Calculated properties

| crystal | space group | functional | size of the largest magnetic moment inside any iron atomic sphere [μ_B] |
|---|---|---|---|
| Cs3TlFe2Cl8 | C2 | HSE | 3.48 |